Calculated properties

Crystal & Method & Vibrational contribution to the free energy at 50 K [meV/atom] & Vibrational contribution to the free energy at 100 K [meV/atom] & Vibrational contribution to the free energy at 298 K [meV/atom] & Vibrational contribution to the free energy at 600 K [meV/atom] & Vibrational contribution to the free energy at 1000 K [meV/atom] \\
\hline
CuAu-ordered CuInSe2 & r2SCAN+rVV10 & 24 & 18 & -43 & -197 & -461 \\